Simulation summary

Task: estimate the DFT (r2SCAN) result for tetragonal La2MgZrO in P4/mmm, tetragonal.
Answer: electronic DOS at the Fermi energy 0.73 per eV per atom

Task: estimate the DFT (r2SCAN) result for monoclinic Ta2VC2 in C2/m, monoclinic.
Answer: electronic DOS at the Fermi energy 0.39 per eV per atom

Q: What does DFT (r2SCAN) give for orthorhombic ScCo2B6 in Immm, orthorhombic?
A: The electronic DOS at the Fermi energy is 0.30 per eV per atom.

Task: estimate the DFT (r2SCAN) result for triclinic Li7Nb12O24 in P-1, triclinic.
Answer: electronic DOS at the Fermi energy 0.14 per eV per atom

Task: estimate the DFT (r2SCAN) result for Hf2MnAg in P4/mmm.
Answer: electronic DOS at the Fermi energy 0.61 per eV per atom

Task: estimate the DFT (r2SCAN) result for monoclinic Pd8AlSe2 in C2/m, monoclinic.
Answer: electronic DOS at the Fermi energy 0.44 per eV per atom

Q: What does DFT (r2SCAN) give for monoclinic ZrRh2 in C2/m, monoclinic?
A: The electronic DOS at the Fermi energy is 0.74 per eV per atom.

Task: estimate the DFT (r2SCAN) result for rhombohedral Na3Sc3CrSe8 in R-3m, rhombohedral.
Answer: electronic DOS at the Fermi energy 0.24 per eV per atom